Bi3 In5 (I4/mcm, no. 140) by r2SCAN => unit-cell volume (32 atoms) 924.5 Å³
Al1 Rh2 Ta1 (P4/mmm, no. 123) by PBEsol => unit-cell volume 57.00 Å³, number of formula units Z 1
Al2 Cr1 La3 O9 (P-3m1, no. 164) by r2SCAN+U => unit-cell volume 166.8 Å³, number of formula units Z 1
GeSc2Se2Te2 (Imm2) by PBE => unit-cell volume 374.0 Å³, number of formula units Z 2, volume per atom 26.71 Å³
Rh2 Ru1 (P-3m1, no. 164) by vdW-DF2 => unit-cell volume 45.58 Å³, number of formula units Z 1
Ba1 Ni2 Si2 Y1 (P4mm, no. 99) by PBEsol => unit-cell volume (Z = 1) 121.2 Å³
K1 P1 Sr1 (R-3m, no. 166) by r2SCAN => unit-cell volume (hexagonal axes) 619.1 Å³, number of formula units Z 6
GeBi2Te4 (R-3m) by GFN1-xTB (tight binding) (remark: doubtful: it relaxed to a cell whose proportions differ from the given one's by over 8%) => unit-cell volume (hexagonal axes) 571.8 Å³, number of formula units Z 3
ScMnGe (P-62m) by SevenNet-l3i5 (machine-learned potential) => unit-cell volume 147.9 Å³, number of atoms in the cell 9, volume per atom 16.43 Å³
Ge1 Pt1 Sc1 (Pnma, no. 62) by r2SCAN => unit-cell volume 208.3 Å³, number of atoms in the cell 12
Hg2ZnSe2Te (Immm) by LDA => unit-cell volume (12 atoms) 267.2 Å³
Co2Zn2SnGe (Amm2) by MACE-MPA-0 (machine-learned potential) => unit-cell volume 191.7 Å³, number of formula units Z 2
Si1 Y1 (P21/m, no. 11) by PET-OMAD-S (machine-learned potential) => unit-cell volume 84.19 Å³, number of atoms in the cell 4, volume per atom 21.05 Å³
B2 Be2 Ti1 (P-3m1, no. 164) by r2SCAN => unit-cell volume (Z = 1) 47.35 Å³
Cr1 N5 Ti4 (I4/mmm, no. 139) by r2SCAN => unit-cell volume 187.4 Å³, number of formula units Z 2
C2 La3 (P-3m1, no. 164) by r2SCAN+SOC => unit-cell volume 129.6 Å³, number of atoms in the cell 5